First-principles data

According to r2SCAN+rVV10, Bi2Sn2O5 in P2_1 has a heat of formation of -1.49 eV atom⁻¹. According to r2SCAN shifted to the HSE06 gap, Pm6TeO12 in R-3 has a refractive index in the long-wavelength limit of 1.95, an ε∞ of 3.81, a n at 589 nm of 1.99, a Δn(λ → ∞) of 0.014, a birefringence (λ = 589 nm) of 0.013 and an Abbe number (νd) of 41. According to r2SCAN, Ba2CaZnC4O12 in Pm has a lowest optical phonon frequency at Γ (imaginary shown as negative) of -68.41 cm-1, a mean electronic dielectric constant ε∞ of 2.855 and a polarization-averaged long-wavelength refractive index of 1.690. At the r2SCAN level, UFe8Al4 in I4/mmm shows a Drude plasma energy ħΩ_p of 3.19 eV, a Fermi-surface rms average of vF of 3.07 ×10⁵ m/s, a ρ·λ of 18.1 ×10⁻¹⁶ Ω m², a ħω_p,min of 3.06 eV, a largest principal value of ωp of 3.25 eV and a resistivity × MFP along the best axis of 16.1 ×10⁻¹⁶ Ω m². At the rev-vdW-DF2 level, gadolinium ferrite in Pnma shows a spin moment at the Gd site of 6.79 μ_B and a spin moment at the Fe site of 3.50 μ_B. At the r2SCAN level, Y2NiRuAl in Imm2 shows a heat of formation of -0.53 eV atom⁻¹. According to r2SCAN shifted to the HSE06 gap, LiGa(SeO4)2 in C2/m has a refractive index in the long-wavelength limit of 1.77, an ε∞ of 3.15, a n at 589 nm of 1.80, a Δn(λ → ∞) of 0.036, a birefringence (λ = 589 nm) of 0.037 and an Abbe number (νd) of 47. At the r2SCAN with HSE06 band edges level, a Ta3B4/InAs(100) Schottky contact (remark: this method failed its lab check) shows a Schottky barrier Φn of -0.36 eV and a Schottky barrier Φp of 0.61 eV. At the HSE06+SOC level, InAlSb (12.5% In)/AlSb, strained to InAs (001) shows a CBO (AlSb relative to In0.125Al0.875Sb) of 0.001 eV, a VBO (In0.125Al0.875Sb relative to AlSb) of 0.103 eV, a calculated band gap of In0.125Al0.875Sb of 1.315 eV and a calculated band gap of AlSb of 1.419 eV. At the r2SCAN+rVV10 level, ZrNiAuAl in P-3m1 shows a density of states N(E) averaged over approximately EF ± 0.4 eV of 0.454 states/eV per atom. At the r2SCAN+rVV10 level, HgCdTe2 in Pmn21 (at 300 K) shows a median free path ℓ of the phonons that carry heat of 7.8 nm, a median velocity of the phonons responsible for heat conduction of 1.2 km/s and a median τ of heat-carrying phonons of 5.9 ps. According to r2SCAN, K3Mg2ZnF9 in P-3m1 has an average electron effective mass of 0.57 m₀. At the r2SCAN+DMFT at 600 K with a fixed double counting level, Ti3SnO in Cmcm shows a magnetic-ion contribution to the states at the poorer edge of the DMFT gap (0 if there is no gap or a wide band sets it) of 0.00 %. At the r2SCAN+rVV10 with HSE06 band edges level, the ZrSe2/Mo0.75W0.25S2 vdW heterojunction shows a CBO (ZrSe2 relative to Mo0.75W0.25S2) of -0.817 eV. At the r2SCAN level, EuRhSi3 in I4mm shows a principal component of the electric field gradient at the europium site of 3.86 ×10²¹ V/m², an electric field gradient asymmetry η at the europium nucleus of 0.00, a Eu quadrupolar coupling constant CQ (absolute value) of 84.3 MHz, a frequency of the uppermost Eu NQR line of 25.3 MHz, a principal component of the electric field gradient at the rhodium site of -3.08 ×10²¹ V/m² and an electric field gradient asymmetry η at the rhodium nucleus of 0.00. According to HSE06, YFeCoSi2 in I-4m2 has a calculated VBM–CBM gap of 0.00 eV. At the r2SCAN level, Li4(BH4)(NH2)3 in I2_13 (remark: without LO-TO splitting) shows a highest Γ-point phonon frequency of 3497 cm-1. According to optB88-vdW, WNbGe2Si2 in Cm has a density of states N(E) averaged over approximately EF ± 0.2 eV of 0.279 states/eV per atom. At the HSE06 level, ordered Zn0.5Hg0.5Se0.5S0.25Te0.25 in Pm shows an orientationally averaged effective hole mass (harmonic average) of 0.196 m₀ and an energy relative to the composition-weighted average of Hg4Se2STe and Zn4Se2STe in their Pm forms of 6.644 meV per atom. According to r2SCAN, SrIrGa2 in Pmmn has a reflectance dip wavelength of 440 nm and a reflectivity at the bottom of the spectral dip of 40 %. According to r2SCAN+rVV10, InSb4Te7 in P-3m1 has a nearest-neighbour Sb–Te distance of 3.00 angstrom and a nearest-neighbour In–Te distance of 3.07 angstrom. At the r2SCAN+rVV10 level, HfSTe in P2/m shows a ρ of 7.007 g/cc, a mean NN distance of 2.650 angstrom, a lattice constant a of 6.524 angstrom, a lattice parameter b of 3.769 angstrom, a c of 6.561 angstrom and a lattice parameter β (conventional cell) of 96.52 deg. At the r2SCAN level, the (101) surface of ZrSF2 in Pmma shows a surface energy σ of 0.49 J m⁻². At the HSE06 level, Ra2Cd(PO4)(P2O7) in Imm2 shows a calculated VBM–CBM gap of 1.78 eV. According to r2SCAN+rVV10, ordered Na0.5Li0.5PbCl3 in R3 has a Pb 6s orbital occupancy per atom of 2.0, an occupied Pb 6s band center relative to the valence band maximum of -5.80 eV, a Pb 6p orbital occupancy per atom of 1.2, a Cl 3p orbital occupancy per atom of 5.6 and an occupied Cl 3p band center relative to the valence band maximum of -1.65 eV. According to r2SCAN+rVV10, LaOS(111) with a TaSi2(0001) overlayer (remark: this method failed a lab check: work of separation) has an interface separation energy of 1.98 J m⁻². At the r2SCAN level, the 119Sn nuclear gamma resonance (NGR) spectrum of Pt2SnGe2 in C2/m shows a δIS (Sn, rel. to CaSnO3 or SnO2) of 2.00 mm/s, a QS(Sn) of 1.95 mm/s, a principal component of the electric field gradient at the tin site of -21.4 ×10²¹ V/m² and an electric field gradient asymmetry η at the tin nucleus of 0.79. At the r2SCAN+rVV10 level, terbium sesquitelluride in Fddd shows an elastic stiffness C44 of 18.9 GPa, an elastic stiffness C55 of 29.3 GPa and an elastic stiffness C66 of 19.7 GPa. According to r2SCAN+rVV10, AuAlTe2 in P-1 has an average Bader charge of Au of -0.52 e, an average Bader charge of Al of 2.02 e and an average Bader charge of Te of -0.75 e. According to r2SCAN with hybrid band edges, Si0.6Ti0.4O1.22N0.52 on a GaN substrate (remark: a learned potential made the glass) has a valence-edge offset (barrier for holes) of 0.053 eV. According to r2SCAN+rVV10, C11H11BrO2 in P-1 has a heat of formation of -0.18 eV atom⁻¹. According to r2SCAN, Yb2Ni12P7 in P-6 has an elastic stiffness C11 of 293 GPa, an elastic stiffness C12 of 137 GPa, an elastic stiffness C13 of 125 GPa, an elastic stiffness C33 of 252 GPa and an elastic stiffness C44 of 60.1 GPa.